Calculated properties

## Cu2SiTeS2 in Cc
DFT (PBEsol) results
volume of the unit cell: 468.5 Å³
number of formula units Z: 4
volume per atom: 19.52 Å³

## ScCo3B2 in P6/mmm
vdW-DF2 results
unit cell volume (6 atoms): 65.29 Å³